Simulation summary

With r2SCAN+U, we obtain for BiNi₂SnO₆ (space group R3) a hole eff. mass (ab plane) of 7.6 m_0.